Simulation summary

| formula | symmetry | functional | volume of the unit cell [Å³] | number of atoms in the cell |
|---|---|---|---|---|
| YV2Al4 | I4/mmm | GGA-PBEsol | 230.6 | 14 |